Simulation summary

r²SCAN+rVV10 shifted to the HSE06 gap gives K3BiS3 (P2_13) a photon energy hν at the 10 per micron onset of direct absorption of 3.46 eV, a direct absorption coefficient at 589 nm of 0.00 per μm and an ideal solar conversion efficiency of a 0.5 micron thick PV cell without phonon-assisted absorption of 1.6 %.
r²SCAN+rVV10 shifted to the HSE06 gap predicts that Fr2CuScCl6 (Fm-3m) has a photon energy hν at the 10 per micron onset of direct absorption of 4.36 eV, a direct absorption coefficient at 589 nm of 0.00 per μm and an ideal solar conversion efficiency of a 0.5 micron thick PV cell without phonon-assisted absorption of 0.2 %.